Simulation summary

| Compound | Theory | Framework energy above the quartz analogue [kJ/mol per T] |
|---|---|---|
| ATO-type SiO2 at 264 K and 3.5 bar | PBE-D3(BJ) | 8.5 |